DFT results

AuSiF6 (P-1) by r²SCAN+rVV10 -> computed minimum direct energy gap 1.83 eV, computed band gap with SOC 1.38 eV
Ni2PtIn (I4/mmm) by DFT-r2SCAN -> ΔE_f -0.19 eV atom⁻¹
Mg-Pd-Ga compound Mg2Pd3Ga2 (C2/m) by DFT-r2SCAN -> density of states at the Fermi level 0.28 per eV per atom
Mg7Si4O14(OH)2 (C2) by PBE0 (remark: in the model cell's axes, which needn't be the real crystal's) -> elastic constant C11 260 GPa, elastic constant C12 65.9 GPa, elastic constant C13 87.6 GPa, elastic constant C33 286 GPa, elastic constant C44 89.8 GPa, elastic constant C66 85.1 GPa
InNbO4 (C2/m), N on O's site, site 4i at 0.25 0 0.65, in the growth that favours it most by r²SCAN with HSE06 band edges -> formation energy with the Fermi level at midgap 2.31 eV
MgWO4 (C2/c), at 300 K by r²SCAN+rVV10 -> median phonon mean free path for heat conduction 26 nm, κ-weighted median phonon speed 2.7 km s⁻¹, κ-weighted median phonon relaxation time 8.5 ps
aluminium monotelluride (AlTe) (C2/m) by DFT-HSE06 -> computed E_g (1L) 2.51 eV
monoclinic potassium hexabromotellurate(IV) by r²SCAN+rVV10 and r²SCAN -> electron–LO-phonon coupling constant α_e 2.67, E_b (electron polaron) 58 meV, electron effective mass including polaronic renormalisation 1.2 m₀, Fröhlich α (holes) 4.59, h⁺ polaron binding energy 102 meV, mean polar LO phonon energy 21 meV
hexagonal Mn3Ge(10-11) (P63/mmc), 2 Mn termination above MnGe by DFT-r2SCAN -> work function φ 3.92 eV
Cr-Cu-Al compound CrCuAl2 (P4/mmm) by DFT-r2SCAN -> interband part of Im ε(ω) at a photon energy of 3 eV 14, interband part of Im ε(ω) at a photon energy of 5 eV 12
PbMn2I6 (lead manganese iodide) (C2/m), two-dimensional crystal, 1 layer by r²SCAN+rVV10 -> energy of cleavage 0.19 J/m²
bridgmanite (MgSiO3) (Pnma) by HSE06+BSE -> refractive index n at 589 nm with electron-hole interaction 1.793 [measured: refractive index = 1.722 (orthorhombic perovskite, single crystal, at 589 nm, least principal value)]
β-tin(II) tetraborate, Ge atom occupying a B lattice site, site 4b at 0.12 0.67 0.45 by r²SCAN with HSE06 band edges (remark: further charges may be stable) -> ZPL energy for hole capture by the -1 charge state 2.58 eV, structural relaxation energy after a defect of charge -1 captures a hole 0.94 eV, average phonon energy ⟨ħω⟩ for hole trapping at a defect of charge -1 87 meV, HR factor S, lower limit (h⁺ capture, charge state -1) 10.7, classical barrier ΔE_b for non-radiative hole capture in the -1 charge state 0.72 eV, free-to-bound emission peak (radiative hole capture, initial q = -1) 1.64 eV
Tl2MnAcCl8 (thallium manganese actinium chloride) (P-1) by r²SCAN+U+rVV10 shifted to the HSE06 gap -> refractive index at 589 nm for light polarized at 18° to b 1.95, principal index of refraction at λ = 589 nm with vibration direction 34° from c 2.10, principal refractive index at 589 nm (43° from a) 2.39
Fe-Co-Ni compound FeCoNi2 (P4/mmm), +2% biaxial strain in the (001) plane by MACE-MPA-0 (machine-learned potential) -> atomic volume 11.4 Å³ per atom
V-Ru compound V5Ru2 (C2/m), (001) facet, 13.1 Å film by DFT-PBEsol -> density of states N(E) averaged over approximately E_F ± 0.2 eV 0.881 states/eV per atom
BaTm2Te4 (Pnma) by r²SCAN+rVV10 -> ρ 6.82 g/cm^3, energy relative to the most stable decomposition products -43 meV atom⁻¹
La-Ti-Sn compound LaTiSn3 (P63/mmc) by DFT-r2SCAN -> reflectivity for light of wavelength 450 nm 54 %, reflectivity for light of wavelength 550 nm 60 %, reflectivity for light of wavelength 633 nm 57 %, reflectivity for light of wavelength 650 nm 56 %
SiSbSe3, neutral Sb vacancy in a sheet, 30-atom cell, from the pure elements by DFT-PBEsol (remark: doubtful) -> formation enthalpy 2.06 eV
rock-salt barium monoselenide by AM05 -> elastic constant C33 85.2 GPa, elastic constant C44 15.7 GPa, elastic constant C66 15.7 GPa
CdAl4As4S (R3m) by DFT-r2SCAN -> one-dimensional rms displacement of Cd atoms at 298 K 0.121 angstrom, one-dimensional rms displacement of Al atoms at 298 K 0.092 angstrom, one-dimensional rms displacement of As atoms at 298 K 0.086 angstrom, one-dimensional rms displacement of S atoms at 298 K 0.102 angstrom
Gd3AgSnS7 (gadolinium silver tin sulfide) (P63) by DFT-r2SCAN -> Sn–S nearest-neighbor distance 2.38 angstrom, Ag–S nearest-neighbor distance 2.48 angstrom, Gd–S nearest-neighbor distance 2.76 angstrom
C11H12N4 (C2/c) by r²SCAN+rVV10 -> ΔE_f 0.01 eV atom⁻¹
Cu2Te3 (C2/m) by DFT-HSE06 -> atomic volume 24.0 Å³ per atom
barium indium oxide (Ba2In2O5) (Ima2), -1% uniaxial strain along [010] by DFT-PBEsol (remark: doubtful) -> directionally averaged hole effective mass (harmonic mean) 0.697 m₀
BaTlInAs2 (barium thallium indium arsenide) (C2/m) by r²SCAN+rVV10 -> effective mass of holes at 14° to the bc-plane normal 0.25 m₀, effective hole mass parallel to b 0.75 m₀, m* of holes at 14° from the c-axis 0.77 m₀
BaTiP2S8 (P-3) by DFT-r2SCAN -> convex hull distance ΔE_hull 80 meV atom⁻¹, E_coh 4.05 eV atom⁻¹, ρ 3.14 g/cm^3
C8H6O5Pb (P21/c) by r²SCAN+rVV10 -> shear modulus 11.5 GPa, Young's modulus E 30.7 GPa, Poisson ratio 0.33, ρ 3.18 g/cm^3, bulk modulus (K) 24.4 GPa, universal anisotropy index A^U 5.0
ScNiGe (scandium nickel germanide) (Pnma) by DFT-r2SCAN -> density of states at the Fermi level 0.43 per eV per atom
magnetoplumbite-type BaM by r²SCAN+U -> B/G ratio 2.24, v_l 7.43 km s⁻¹, shear sound velocity 3.93 km s⁻¹, mean sound speed 4.40 km s⁻¹, Debye temperature θ_D 589 K, amorphous limit of the lattice thermal conductivity 1.7 W/(m K)
SrCa3Sn2 (Pmc21) by r²SCAN shifted to the HSE06 gap -> n_∞ 3.72, high-frequency dielectric constant ε_∞ 13.9, n(589 nm) 4.10, Δn (long-wavelength limit) 0.073, birefringence Δn at 589 nm 1.399, photon energy hν at the 1 per micron onset of direct absorption 0.95 eV
C20H24N2O10 (P-1) by r²SCAN+rVV10 shifted to the HSE06 gap -> refractive index at 589 nm for light polarized at 37° to b 1.54, principal index of refraction at λ = 589 nm with vibration direction 26° from c 1.91, principal refractive index at 589 nm (37° from a) 2.14